DFT results

Pb3CdSn2Te3Se3 (Amm2) by PBEsol -> unit cell volume 703.6 Å³, number of formula units Z 2
GeCrTe3 (R-3) by PET-OMat-S+D3(BJ) (machine-learned potential) -> volume of the conventional unit cell (hexagonal axes, 30 atoms) 792.9 Å³
YCuMoWO8 (P1) by BEEF-vdW -> unit cell volume 161.2 Å³, number of atoms in the cell 12, volume per atom 13.43 Å³
SrAu2SiSe4 (I222) by r2SCAN+rVV10 -> cell volume 415.4 Å³, number of atoms in the cell 16